At the r2SCAN meta-GGA level, Sc3GaO (space group Cmcm) shows a ρλ along the worst axis of 41.5 ×10⁻¹⁶ Ω m².

According to r2SCAN+rVV10, NiPtBi₄ (space group No. 14) has an enthalpy of formation of -0.11 eV/atom.

At the r2SCAN meta-GGA level, Zn₁₄GaAl (space group No. 123) shows a Zn 3d PDOS per atom integrated over occupied states of 10, an EF-referenced center of mass of the occupied Zn 3d partial DOS of -7.91 eV, a Ga 4s PDOS per atom integrated over occupied states of 1.7, an EF-referenced center of mass of the occupied Ga 4s partial DOS of -6.58 eV, a Ga 4p PDOS per atom integrated over occupied states of 3.3 and an EF-referenced center of mass of the occupied Ga 4p partial DOS of -4.16 eV.

At the r2SCAN+rVV10 level, a Cc Cu₂SiS₃(010)/P4₂/nmc hafnium oxide (100) stack shows an ideal work of separation of 1.62 J/m², a shortest distance across the interface of 1.64 Å and an interface dipole barrier of 2.33 eV.